Calculated properties

Task: estimate the HSE06 hybrid DFT result for GeSi5 in P21/m, monoclinic.
Answer: unit cell volume 246.3 Å³ and number of atoms in the cell 12

Task: estimate the r2SCAN+U result for Zn2CrTa2O8 in P-1, triclinic.
Answer: unit cell volume (Z = 2) 298.7 Å³